Computed values

* GaIn3As4 (space group P2/m): DFT-PBEsol unit cell volume (8 atoms) 175.0 Å³
* CdBi$_{2}$ (space group No. 139): r2SCAN+rVV10 unit cell volume 187.2 Å³, number of atoms in the cell 6
* Bi4As3Te (space group Pm): r2SCAN+rVV10 unit cell volume (8 atoms) 234.1 Å³, volume per atom 29.26 Å³
* LaAlSn (space group No. 187): DFT (r2SCAN) unit cell volume 80.40 Å³, number of atoms in the cell 3
* Mn3OF5 (space group P-1): CHGNet 0.3.0 (machine-learned potential) (remark: not the ground state) unit cell volume (Z = 2) 231.9 Å³, volume per atom 12.88 Å³
* Sc$_{3}$InSi$_{4}$O$_{14}$ (space group No. 166): DFT-PBEsol unit cell volume (hexagonal axes) 610.4 Å³, number of formula units Z 3
* Cs$_{8}$Zn$_{11}$GeS$_{16}$ (space group No. 1): DFT (r2SCAN) unit cell volume (36 atoms) 946.8 Å³
* TaWNb4 (space group Cmmm): HSE12s unit cell volume (Z = 2) 209.5 Å³
* YLuO3 (space group P3m1): DFT-PBEsol unit cell volume 64.58 Å³, number of atoms in the cell 5
* PtReSe$_{4}$ (space group No. 10): rev-vdW-DF2 unit cell volume 124.2 Å³, number of formula units Z 1, volume per atom 20.70 Å³
* C6H4F4Br2Bi2 (space group P-1): r2SCAN+D3(BJ) unit cell volume (Z = 1) 315.4 Å³
* PbAlO(BO$_{3}$) (space group No. 62): r2SCAN+D4 unit cell volume 320.6 Å³, number of formula units Z 4